Simulation summary

At the HSE06 level, Sr3Pt [P6322] (remark: doubtful: the average over energy may be far from the value at the Fermi level itself, and can even change the other way) shows an electronic density of states near the Fermi level (within about 0.4 eV) of 0.533 states/eV per atom.